{"compound": "SrNiP", "space_group": "P63/mmc", "method": "r²SCAN", "volume-normalized absorption cross section of a small nanosphere in water (400–700 nm) [μm²/μm³]": 34, "volume-normalized absorption cross section of a small nanosphere in water (700–1350 nm) [μm²/μm³]": 5.2}
{"compound": "Na3Rh3PuS8", "space_group": "R-3m", "method": "HSE06", "calculated band-gap energy [eV]": 1.69}
{"compound": "La21Co8Sn7C12", "space_group": "Fm-3m", "method": "r²SCAN", "net magnetization [T]": 0.042, "spin polarization at the Fermi level [%]": -2}
{"compound": "In5Te", "space_group": "Cm", "method": "r²SCAN", "density ρ [g cm⁻³]": 6.65}
{"compound": "Sr6MgZn", "space_group": "I4/mmm", "method": "r²SCAN", "C11 [GPa]": 26.9, "C12 [GPa]": 8.7, "C13 [GPa]": 10.9, "C33 [GPa]": 26.0, "C44 [GPa]": 10.7, "C66 [GPa]": 12.5}
{"compound": "Ti5TaRh4", "space_group": "P4/mmm", "method": "r²SCAN", "absorptive part ε2 of the interband dielectric function averaged from 800 to 2500 nm": 43}
{"compound": "Y4SiPSe2", "space_group": "P2/m", "method": "GGA-PBEsol", "B0 [GPa]": 81}
{"compound": "YAgOS", "space_group": "R-3m", "method": "r²SCAN+SOC", "magnitude of the valence-band spin splitting [meV]": 0.00, "valence-band spin-splitting coefficient α [eV Å]": 0.00, "conduction-band spin splitting Δc [meV]": 0.00, "CB spin-splitting coefficient α [eV Å]": 0.00}
{"compound": "C6H6KLiO7", "space_group": "P-1", "method": "r²SCAN+rVV10", "E_hull [meV/atom]": 120, "E_coh [eV per atom]": 4.97, "density ρ [g cm⁻³]": 1.99}
{"compound": "Ba2Mg3O5", "space_group": "Cmc21", "method": "r²SCAN", "magnetic moment [μB/atom]": 0.00}
{"compound": "SnTiPt2Se8", "space_group": "P2/m", "method": "GGA-PBEsol", "calculated band-gap energy [eV]": 0.00}
{"compound": "antifluorite lithium oxide", "system": "Ru_{Li}, 1 of 32 replaced", "method": "GGA-PBEsol", "remark": "doubtful: two programs disagree under PBEsol", "maximum local spin moment [Bohr magnetons]": 1.608}